First-principles data

Task: estimate the HSE06 without dispersion (on r2SCAN+D4's structures) result for TaTe3 (space group No. 63) (scheme: MBD-FI, parts: layers).
Answer: exfoliation energy per unit area from dispersion-uncorrected HSE06 3.7 meV/Å²